Simulation summary

formula & symmetry & theory & remark & result \\
\hline
amorphous Si54Y40B6 oxynitride with 35% N & - & r2SCAN+rVV10 & a learned potential made the glass & vibrational entropy (300 K) 1.88 k_B per atom; zero-point vibrational energy 91.1 meV atom⁻¹ \\
CaBe$_8$N$_6$ & #12 & a learned potential, harmonic, at constant volume, without any electrons' part, on a structure that the potential relaxed and DFT didn't & - & MLIP harmonic C$_V$(298 K) 204 J/(mol K) \\
Cu$_2$HgO$_4$ & #88 & r2SCAN, harmonic & - & ratio of upper to lower edge energy of the lowest-energy phonon gap with the r2SCAN meta-GGA (taken as 1 if gapless) 1.18; r2SCAN ZPE 63.9 meV atom⁻¹; vibrational contribution to the entropy at 298 K using the r²SCAN functional 151.2 J/(mol K) \\
Ca$_3$Rh$_2$Si$_2$ & #57 & r²SCAN & - & energy above hull (E$_{hull}$) 0.0 meV atom⁻¹; energy of cohesion 4.59 eV/atom; N(E$_F$) 0.35 per eV per atom; band value of the electronic specific heat coefficient 5.81 mJ/(mol K²); ρ 4.33 g/cm^3 \\